Within SevenNet-0 (machine-learned potential), rutile NbO2 is found to have a unit cell volume (6 atoms) of 73.31 Å³ and a volume per atom of 12.22 Å³.
YPt2Sn [P6_3/mmc, no. 194] was studied in SevenNet-l3i5 (machine-learned potential), where its unit cell volume (8 atoms) equals 165.0 Å³ and its volume per atom equals 20.62 Å³.